r2SCAN meta-GGA run on CsK2Au5 intermetallic (P63/mmc) finished: unit cell volume (Z = 2) = 421.4 Å³
rev-vdW-DF2 run on NbHf2Se2Te4 (P3m1) finished: unit cell volume = 241.6 Å³, number of atoms in the cell = 9
DFT (PBE) run on lithium beryllium oxide Li4BeO3 (P-1) finished: unit cell volume = 130.7 Å³, number of formula units Z = 2, volume per atom = 8.170 Å³
r²SCAN+rVV10 run on Ge3SiTe4 (Pm-3m) finished: unit cell volume = 205.1 Å³, number of formula units Z = 1, volume per atom = 25.64 Å³
r2SCAN meta-GGA run on Cd2GeSiAs4 (I-4) finished: unit cell volume = 393.6 Å³, number of formula units Z = 2, volume per atom = 24.60 Å³
PET-OMAD-S (machine-learned potential) run on ScTa6Nb2 intermetallic (Immm) finished: unit cell volume = 324.1 Å³, number of formula units Z = 2
r²SCAN+rVV10 run on Cd3HgAs2Br2 (Pmma) finished: unit cell volume = 475.8 Å³, number of formula units Z = 2, volume per atom = 29.74 Å³
PET-MAD-S 1.6 (machine-learned potential) run on strontium titanium fluoride SrTiF6 (R-3m) finished: unit cell volume (hexagonal axes) = 309.3 Å³, number of formula units Z = 3